[DFT (r2SCAN)] Ni2Pt (Immm): energy above the convex hull = 15 meV per atom, cohesive energy (E_coh) = 5.08 eV/atom, N(EF) = 1.12 per eV per atom, Sommerfeld parameter γ from the bare DOS at EF = 7.92 mJ/(mol K²), ρ = 14.04 g/cm3, ΔHf (incl. SOC) = -0.087 eV/atom
[DFT (r2SCAN)] Nb6NiAl2 (P-62m): energy above the convex hull = 97 meV per atom, cohesive energy (E_coh) = 5.79 eV/atom, N(EF) = 0.70 per eV per atom, Sommerfeld parameter γ from the bare DOS at EF = 14.76 mJ/(mol K²), ρ = 7.29 g/cm3
[DFT (r2SCAN)] PdPt14Sn (Amm2): energy above the convex hull = 41 meV per atom, cohesive energy (E_coh) = 5.50 eV/atom, N(EF) = 1.51 per eV per atom, Sommerfeld parameter γ from the bare DOS at EF = 57.0 mJ/(mol K²), ρ = 19.75 g/cm3, ΔHf (incl. SOC) = -0.067 eV/atom
[DFT (r2SCAN)] ScHfNi (Pnma): energy above the convex hull = 0.0 meV per atom, cohesive energy (E_coh) = 5.38 eV/atom, N(EF) = 0.58 per eV per atom, Sommerfeld parameter γ from the bare DOS at EF = 4.11 mJ/(mol K²), ρ = 8.45 g/cm3, ΔHf (incl. SOC) = -0.374 eV/atom
[DFT (r2SCAN)] W2MnFe5B2 (P4/mbm): energy above the convex hull = 179 meV per atom, cohesive energy (E_coh) = 5.52 eV/atom, N(EF) = 0.65 per eV per atom, Sommerfeld parameter γ from the bare DOS at EF = 15.2 mJ/(mol K²), ρ = 11.33 g/cm3, ΔHf (incl. SOC) = -0.030 eV/atom
[r2SCAN+U] Sr6Mn3RuO14 (Amm2): energy above the convex hull = 4 meV per atom, N(EF) = 0.08 per eV per atom, Sommerfeld parameter γ from the bare DOS at EF = 4.6 mJ/(mol K²), ρ = 5.60 g/cm3
[DFT (r2SCAN)] La2Pt3AuSb4 (P-4m2): energy above the convex hull = 67 meV per atom, cohesive energy (E_coh) = 4.76 eV/atom, N(EF) = 0.28 per eV per atom, Sommerfeld parameter γ from the bare DOS at EF = 6.5 mJ/(mol K²), ρ = 10.95 g/cm3, ΔHf (incl. SOC) = -0.885 eV/atom
[DFT (r2SCAN)] Ni2Ir (C2/m): energy above the convex hull = 59 meV per atom, cohesive energy (E_coh) = 5.43 eV/atom, N(EF) = 1.16 per eV per atom, Sommerfeld parameter γ from the bare DOS at EF = 8.22 mJ/(mol K²), ρ = 14.29 g/cm3, ΔHf (incl. SOC) = 0.033 eV/atom
[DFT (r2SCAN)] Ba4GeBi (C2/c): energy above the convex hull = 70 meV per atom, cohesive energy (E_coh) = 3.15 eV/atom, N(EF) = 0.45 per eV per atom, Sommerfeld parameter γ from the bare DOS at EF = 6.36 mJ/(mol K²), ρ = 5.05 g/cm3, ΔHf (incl. SOC) = -0.758 eV/atom
[DFT (r2SCAN)] Sc2AgGa3 (P3m1): energy above the convex hull = 0.0 meV per atom, cohesive energy (E_coh) = 3.80 eV/atom, N(EF) = 0.22 per eV per atom, Sommerfeld parameter γ from the bare DOS at EF = 3.12 mJ/(mol K²), ρ = 6.13 g/cm3
[DFT (r2SCAN)] WNi6Pt2 (P-1): energy above the convex hull = 58 meV per atom, cohesive energy (E_coh) = 5.32 eV/atom, N(EF) = 1.05 per eV per atom, Sommerfeld parameter γ from the bare DOS at EF = 22.41 mJ/(mol K²), ρ = 14.05 g/cm3, ΔHf (incl. SOC) = -0.067 eV/atom
[DFT (r2SCAN)] Mg5Pt3 (I4/mcm): energy above the convex hull = 47 meV per atom, cohesive energy (E_coh) = 3.94 eV/atom, N(EF) = 0.33 per eV per atom, Sommerfeld parameter γ from the bare DOS at EF = 6.16 mJ/(mol K²), ρ = 8.44 g/cm3, ΔHf (incl. SOC) = -0.709 eV/atom
[DFT (r2SCAN)] NbPd12Cu6 (R-3): energy above the convex hull = 34 meV per atom, cohesive energy (E_coh) = 4.33 eV/atom, N(EF) = 0.37 per eV per atom, Sommerfeld parameter γ from the bare DOS at EF = 16.5 mJ/(mol K²), ρ = 10.89 g/cm3
[DFT (r2SCAN)] RhPd5Pt4 (C2/m): energy above the convex hull = 10 meV per atom, cohesive energy (E_coh) = 4.89 eV/atom, N(EF) = 1.36 per eV per atom, Sommerfeld parameter γ from the bare DOS at EF = 32.0 mJ/(mol K²), ρ = 15.66 g/cm3, ΔHf (incl. SOC) = -0.028 eV/atom
[DFT (r2SCAN)] Ba2Au4In3Ge (P-4m2): energy above the convex hull = 43 meV per atom, cohesive energy (E_coh) = 3.48 eV/atom, N(EF) = 0.55 per eV per atom, Sommerfeld parameter γ from the bare DOS at EF = 13.0 mJ/(mol K²), ρ = 9.59 g/cm3, ΔHf (incl. SOC) = -0.603 eV/atom
[DFT (r2SCAN)] Pd13S2 (P-1): energy above the convex hull = 41 meV per atom, cohesive energy (E_coh) = 4.05 eV/atom, N(EF) = 0.57 per eV per atom, Sommerfeld parameter γ from the bare DOS at EF = 20.2 mJ/(mol K²), ρ = 10.42 g/cm3
[DFT (r2SCAN)] ordered SrCu2Sb0.5As1.5 (P-4m2): energy above the convex hull = 17 meV per atom, cohesive energy (E_coh) = 3.60 eV/atom, N(EF) = 0.29 per eV per atom, Sommerfeld parameter γ from the bare DOS at EF = 3.40 mJ/(mol K²), ρ = 6.60 g/cm3, ΔHf (incl. SOC) = -0.570 eV/atom
[DFT (r2SCAN)] Hf3Fe2In (P4/mmm): energy above the convex hull = 70 meV per atom, cohesive energy (E_coh) = 5.30 eV/atom, N(EF) = 0.57 per eV per atom, Sommerfeld parameter γ from the bare DOS at EF = 8.04 mJ/(mol K²), ρ = 11.79 g/cm3, ΔHf (incl. SOC) = -0.176 eV/atom
[r2SCAN+rVV10] YbSe4Cl6 (P-1): energy above the convex hull = 96 meV per atom, cohesive energy (E_coh) = 2.86 eV/atom, N(EF) = 0.46 per eV per atom, Sommerfeld parameter γ from the bare DOS at EF = 12.0 mJ/(mol K²), ρ = 3.79 g/cm3, ΔHf (incl. SOC) = -0.970 eV/atom
[DFT (r2SCAN)] LaIrPtGa5 (Imm2): energy above the convex hull = 51 meV per atom, cohesive energy (E_coh) = 4.58 eV/atom, N(EF) = 0.30 per eV per atom, Sommerfeld parameter γ from the bare DOS at EF = 5.60 mJ/(mol K²), ρ = 9.79 g/cm3, ΔHf (incl. SOC) = -0.705 eV/atom
[DFT (r2SCAN)] TiCuGa (Immm): energy above the convex hull = 37 meV per atom, cohesive energy (E_coh) = 4.15 eV/atom, N(EF) = 0.56 per eV per atom, Sommerfeld parameter γ from the bare DOS at EF = 3.99 mJ/(mol K²), ρ = 6.97 g/cm3
[DFT (r2SCAN)] VW2Mo2 (R-3m): energy above the convex hull = 0.0 meV per atom, cohesive energy (E_coh) = 6.47 eV/atom, N(EF) = 0.44 per eV per atom, Sommerfeld parameter γ from the bare DOS at EF = 5.20 mJ/(mol K²), ρ = 13.27 g/cm3, ΔHf (incl. SOC) = -0.084 eV/atom
[r2SCAN+rVV10] PdSnTe4 (P2/m): energy above the convex hull = 23 meV per atom, cohesive energy (E_coh) = 3.24 eV/atom, N(EF) = 0.42 per eV per atom, Sommerfeld parameter γ from the bare DOS at EF = 6.00 mJ/(mol K²), ρ = 7.44 g/cm3, ΔHf (incl. SOC) = -0.246 eV/atom
[DFT (r2SCAN)] YScMg2Au4 (R-3m): energy above the convex hull = 6 meV per atom, cohesive energy (E_coh) = 3.95 eV/atom, N(EF) = 0.46 per eV per atom, Sommerfeld parameter γ from the bare DOS at EF = 8.64 mJ/(mol K²), ρ = 10.35 g/cm3, ΔHf (incl. SOC) = -0.817 eV/atom
[DFT (r2SCAN)] Pt2Ag (P-3m1): energy above the convex hull = 33 meV per atom, cohesive energy (E_coh) = 4.76 eV/atom, N(EF) = 0.94 per eV per atom, Sommerfeld parameter γ from the bare DOS at EF = 6.63 mJ/(mol K²), ρ = 17.49 g/cm3, ΔHf (incl. SOC) = -0.016 eV/atom
[DFT (r2SCAN)] Ti8Ta2Nb (C2/m): energy above the convex hull = 92 meV per atom, cohesive energy (E_coh) = 5.35 eV/atom, N(EF) = 1.25 per eV per atom, Sommerfeld parameter γ from the bare DOS at EF = 32.3 mJ/(mol K²), ρ = 7.19 g/cm3, ΔHf (incl. SOC) = 0.087 eV/atom
[DFT (r2SCAN)] Cu3Ag4 (I4/mmm): energy above the convex hull = 82 meV per atom, cohesive energy (E_coh) = 3.23 eV/atom, N(EF) = 0.27 per eV per atom, Sommerfeld parameter γ from the bare DOS at EF = 4.48 mJ/(mol K²), ρ = 9.97 g/cm3
[DFT (r2SCAN)] Ba2Pd6ZnSi (R-3m): energy above the convex hull = 65 meV per atom, cohesive energy (E_coh) = 4.09 eV/atom, N(EF) = 0.08 per eV per atom, Sommerfeld parameter γ from the bare DOS at EF = 1.9 mJ/(mol K²), ρ = 7.89 g/cm3
[DFT (r2SCAN)] Y2TiTaSi2 (P-4m2): energy above the convex hull = 19 meV per atom, cohesive energy (E_coh) = 5.73 eV/atom, N(EF) = 0.55 per eV per atom, Sommerfeld parameter γ from the bare DOS at EF = 7.74 mJ/(mol K²), ρ = 6.21 g/cm3, ΔHf (incl. SOC) = -0.691 eV/atom
[DFT (r2SCAN)] La2Pt4Al3Sn (P-4m2): energy above the convex hull = 25 meV per atom, cohesive energy (E_coh) = 5.61 eV/atom, N(EF) = 0.52 per eV per atom, Sommerfeld parameter γ from the bare DOS at EF = 12.3 mJ/(mol K²), ρ = 10.3 g/cm3, ΔHf (incl. SOC) = -1.129 eV/atom
[r2SCAN+rVV10] Ba5Te4I (Immm): energy above the convex hull = 7 meV per atom, cohesive energy (E_coh) = 4.29 eV/atom, N(EF) = 0.29 per eV per atom, Sommerfeld parameter γ from the bare DOS at EF = 6.8 mJ/(mol K²), ρ = 5.14 g/cm3, ΔHf (incl. SOC) = -2.020 eV/atom
[DFT (r2SCAN)] ordered PdGe0.5Si0.5 (Pmc21): energy above the convex hull = 62 meV per atom, cohesive energy (E_coh) = 4.64 eV/atom, N(EF) = 0.25 per eV per atom, Sommerfeld parameter γ from the bare DOS at EF = 1.16 mJ/(mol K²), ρ = 8.42 g/cm3